Task: estimate the r2SCAN result for Mg2Cu [Fm-3m].
Answer: unit cell volume 241.8 Å³, number of atoms in the cell 12 and volume per atom 20.15 Å³

Task: estimate the vdW-DF-cx result for C14 TiMn2.
Answer: unit cell volume (12 atoms) 146.5 Å³ and volume per atom 12.21 Å³

Task: estimate the r2SCAN result for Hf2Zr6Co3Au [C222, #21].
Answer: unit cell volume 457.7 Å³ and number of formula units Z 2

Task: estimate the HSE06 result for W2ZnO4 [Fd-3m, #227].
Answer: unit cell volume (Z = 8) 614.8 Å³

Q: What does PET-OMAD-S (machine-learned potential) give for Mg2SiO4 [P-3m1, #164]?
A: The unit cell volume is 146.8 Å³ and the number of atoms in the cell is 14.

Task: estimate the HSE06 result for MnPtNi4 [P2/m].
Answer: unit cell volume 75.61 Å³ and number of formula units Z 1

Q: What does r2SCAN+rVV10 give for HfSnPt2Se8 [P2/m, #10]?
A: The unit cell volume (12 atoms) is 285.8 Å³ and the volume per atom is 23.82 Å³.

Q: What does r2SCAN give for Cd4Hg2SSe5 [P1, #1]?
A: The unit cell volume (12 atoms) is 341.9 Å³.

Q: What does r2SCAN give for TiSn(BO3)2 [R-3, #148]?
A: The unit cell volume (hexagonal axes) is 334.2 Å³ and the number of formula units Z is 3.

Q: What does r2SCAN give for ScTaGe [P4/nmm, #129]?
A: The unit cell volume is 113.6 Å³, the number of formula units Z is 2 and the volume per atom is 18.94 Å³.

Q: What does PBEsol give for In5P2AsSb2 [Cm]?
A: The unit cell volume (20 atoms) is 587.2 Å³.

Q: What does MACE-MPA-0 (machine-learned potential) give for Sr2HfZrO6 [Amm2, #38]?
A: The unit cell volume is 291.1 Å³ and the number of atoms in the cell is 20.